Simulation summary

At the r2SCAN+rVV10 level, cubic BaO3Zr (Pm-3m) shows a binding energy of the indirect exciton with lattice screening of 0.0123 eV, a phonon-screened binding energy E_b of the lowest-energy exciton of 0.0123 eV, a phonon-screened radius of the lowest exciton of 10.2 Å, a relative reduction in the lowest exciton's binding energy due to phonon screening of 95 % and a 90th-percentile phonon energy weighted by contribution to ionic screening of 87 meV.